Simulation summary

Q: What does r2SCAN+rVV10 give for Al4(P2S6)3 (C2)?
A: The entropy of lattice vibrations at 50 K is 42 J/(mol K), the entropy of lattice vibrations at 100 K is 165 J/(mol K), the entropy of lattice vibrations at 200 K is 431 J/(mol K), the entropy of lattice vibrations at 298 K is 644 J/(mol K), the entropy of lattice vibrations at 600 K is 1084 J/(mol K) and the entropy of lattice vibrations at 1000 K is 1428 J/(mol K).